{"formula": "Mn2Fe2HfZrSi4", "sg": "C222", "xc": "r2SCAN meta-GGA", "DOS within ~0.4 eV of EF [states/eV per atom]": 0.422, "spin polarization ratio near the Fermi energy [%]": 17.41, "maximum local spin moment [Bohr magnetons]": 2.821}